[rVV10] hcp Mg (P63/mmc) (remark: the same as without the splitting, since it has no polar mode): highest phonon at Γ with LO-TO splitting = 255 cm⁻¹
[revPBE] cubic CaF₂: highest phonon at Γ with LO-TO splitting = 434 cm⁻¹, LO phonon at Γ = 434 cm⁻¹ [expt.: zone-centre LO phonon = 472 cm⁻¹ (fluorite, 80 K)]
[r²SCAN+D4] perovskite KMgF₃ (Pm3̄m): highest phonon at Γ with LO-TO splitting = 572 cm⁻¹